First-principles data

MACE-MPA-0 (machine-learned potential) gives InAlPSb in P3m1 a unit-cell volume of 110.1 Å³ and a number of atoms in the cell of 4.

DFT-PBEsol predicts that intermetallic TiRu3Al2 in Cmmm, No. 65 has a unit-cell volume of 161.9 Å³ and a number of atoms in the cell of 12.

SevenNet-0 (machine-learned potential) predicts that Al2As3In2P in R3m, No. 160 has a unit-cell volume (hexagonal axes) of 617.7 Å³, a number of formula units Z of 3 and a volume per atom of 25.74 Å³.

DFT-r2SCAN gives palladium platinum cadmium oxide (Pd2PtCd2O8) in C2/m, No. 12 a unit-cell volume of 328.5 Å³ and a number of formula units Z of 2.

DFT-r2SCAN predicts that Ti2CSb2 in P-3m1 has a unit-cell volume of 95.30 Å³ and a number of atoms in the cell of 5.

DFT-r2SCAN gives Nb4WGe3 in I4/mcm a unit-cell volume (32 atoms) of 522.2 Å³.

DFT-PBEsol predicts that BO4Sb in I-4, No. 82 has a unit-cell volume (Z = 2) of 158.2 Å³.

DFT (LDA) predicts that nickel thallium telluride (Ni3TlTe3) in P63/m, No. 176 has a unit-cell volume of 288.5 Å³ and a number of atoms in the cell of 14.

r²SCAN+D4 predicts that cadmium zinc telluride (CdZn2Te3) in Imm2, No. 44 has a unit-cell volume of 363.0 Å³ and a number of formula units Z of 2.

rev-vdW-DF2 gives MoSSe3Ta in P3m1, No. 156 a unit-cell volume (Z = 1) of 123.5 Å³.

DFT-PBEsol gives tungsten chromium molybdenum oxide (W2CrMoO12) in Pmm2, No. 25 a unit-cell volume of 217.9 Å³ and a number of formula units Z of 1.

DFT-r2SCAN predicts that intermetallic MoCr7 in R-3m, No. 166 has a unit-cell volume (hexagonal axes, Z = 6) of 640.3 Å³.

DFT-r2SCAN gives cesium gold chloride (Cs3AuCl2) in P4/mmm, No. 123 a unit-cell volume of 220.3 Å³ and a number of formula units Z of 1.

r²SCAN+U gives strontium ruthenium oxide (Sr2Ru3O8) in C2/m, No. 12 a unit-cell volume of 361.4 Å³ and a number of formula units Z of 2.

DFT-r2SCAN gives RbAu3Si in R3m a unit-cell volume (hexagonal axes) of 351.5 Å³ and a number of atoms in the cell of 15.

AM05 predicts that Ga2STe2 in I41md, No. 109 has a unit-cell volume (Z = 4) of 685.1 Å³.

DFT-r2SCAN predicts that Tl3AsSe3 in R3m has a unit-cell volume (hexagonal axes, 21 atoms) of 632.1 Å³.

DFT-r2SCAN gives niobium molybdenum sulfide (NbMoS3) in P21/m, No. 11 a unit-cell volume (Z = 2) of 173.7 Å³.

MACE-MPA-0 (machine-learned potential) predicts that CHf2N in R-3m, No. 166 has a unit-cell volume (hexagonal axes, Z = 6) of 290.2 Å³ and a volume per atom of 12.09 Å³.

DFT-r2SCAN gives rubidium silver beryllium fluoride (RbAg2Be2F7) in R32, No. 155 a unit-cell volume (hexagonal axes, Z = 3) of 533.5 Å³.

rMS-RPBEl predicts that scandium tin phosphide (Sc3SnP2) in P63/mmc, No. 194 has a unit-cell volume (Z = 2) of 253.9 Å³ and a volume per atom of 21.16 Å³.

DFT-HSE06 gives ordered Ge0.125Si0.875 in P-43m, No. 215 a unit-cell volume of 163.5 Å³, a number of atoms in the cell of 8 and a volume per atom of 20.44 Å³.

BLYP predicts that cubic barium titanium oxide in Pm-3m, No. 221 has a unit-cell volume (5 atoms) of 67.32 Å³ and a volume per atom of 13.46 Å³.

DFT-r2SCAN predicts that barium gadolinium oxide (BaGdO3) in R-3c, No. 167 has a unit-cell volume (hexagonal axes, Z = 6) of 501.9 Å³ and a volume per atom of 16.73 Å³.